Computed values

Calculations on TmTl (110) [Pm-3m] on top of PbTiO3 (100) [P4mm] with r2SCAN+rVV10 (remark: this method failed a lab check: work of separation) yield a work of separation W_sep of 2.75 J/m². With r2SCAN+rVV10, we obtain for BaMg2Sb2 (0001) [P-3m1] on top of CdAs2 (100) [I4_122] a work of separation W_sep of 0.90 J/m², a shortest interfacial contact distance of 2.59 Å and an interfacial dipole shift of -0.49 eV. Calculations on Nb (110) [Im-3m] on top of YSi2 (103) [I4_1/amd] with r2SCAN+rVV10 yield a work of separation W_sep of 3.61 J/m², a shortest interfacial contact distance of 2.49 Å and a CPD of 0.297 eV. Calculations on Bi(0001) on TaB(101) (CrB structure) with r2SCAN+rVV10 yield a work of separation W_sep of 1.62 J/m², a work of adhesion (limited to the metal's work of cohesion) of 0.62 J/m², an equilibrium contact angle of 0 degrees and an interfacial separation of 1.78 Å.